ordered Si0.5Ge0.5 (C2/c) / MACE-MPA-0 (machine-learned potential) / cell volume V: 347.7 Å³ / number of atoms in the cell: 16
hafnium titanium zirconium sulfide (HfTiZr2S8) (C222) / PBE / unit-cell volume: 560.3 Å³ / number of atoms in the cell: 24
Zr6RuO (P-1) / r2SCAN / unit-cell volume: 153.4 Å³ / number of atoms in the cell: 8
zirconium niobium sulfide (ZrNb3S8) (P-3m1) / r2SCAN+D3(BJ) / cell volume: 240.2 Å³ / number of formula units Z: 1
SnGe2Si5 (Pmm2) / PET-OMat-S (machine-learned potential) / unit cell volume: 183.1 Å³ / number of atoms in the cell: 8 / volume per atom: 22.89 Å³
intermetallic WIr4 (I4/m) / r2SCAN / unit cell volume (10 atoms): 144.7 Å³
BaNiPF (P4/nmm) / PBEsol / unit cell volume: 145.1 Å³ / number of formula units Z: 2
ScTi3Ag4 (I4mm) / SOGGA11 / conventional cell volume (Z = 2): 297.4 Å³
magnesium scandium zirconium oxide (MgSc2ZrO) (P4/mmm) / r2SCAN / unit-cell volume (Z = 1): 89.71 Å³ / volume per atom: 17.94 Å³
Chevrel-phase TmMo6S8 / r2SCAN / cell volume V (hexagonal axes): 810.0 Å³ / number of formula units Z: 3
alpha-NaFeO2-type SrHfN2 (R-3m) / rev-vdW-DF2 / unit-cell volume (hexagonal axes, Z = 3): 170.6 Å³ / volume per atom: 14.22 Å³
Na3PS3 (P213) / r2SCAN / unit cell volume: 609.8 Å³ / number of formula units Z: 4
Nb4Si4BiSb3 (I4mm) / r2SCAN / cell volume: 446.0 Å³ / number of formula units Z: 2
LiSbSe2 (I41/amd) / PBE / cell volume: 373.7 Å³ / number of atoms in the cell: 16
Rh3Pd (P4/mmm) / r2SCAN / unit cell volume (Z = 1): 56.08 Å³
Be3AlPBi2 (P-6m2) / SevenNet-0 (machine-learned potential) / conventional cell volume: 139.1 Å³ / number of formula units Z: 1
Sr2EuMgSi2O8 (P2/c) / r2SCAN / cell volume (Z = 4): 714.6 Å³ / volume per atom: 12.76 Å³
Y3AgSe5 (Cm) / HSEsol / cell volume (18 atoms): 470.5 Å³
Li3BrI2 (Imm2) / LDA / unit-cell volume: 337.7 Å³ / number of atoms in the cell: 12
Sn4SiGe3 (R3m) / optB88-vdW / unit cell volume (hexagonal axes, 24 atoms): 714.2 Å³ / volume per atom: 29.76 Å³
intermetallic W7Ni6 (R-3m) / MEAM (force field) / conventional cell volume (hexagonal axes, Z = 3): 511.8 Å³
θ-Al2O3 / LDA / cell volume V: 184.2 Å³ / number of formula units Z: 4
NbMo2Pt (P42/mmc) / r2SCAN / unit cell volume (Z = 2): 128.4 Å³
gallium aluminum nitride (GaAlN2) (P4/mmm) / WC / unit-cell volume: 35.74 Å³ / number of formula units Z: 1 / volume per atom: 8.934 Å³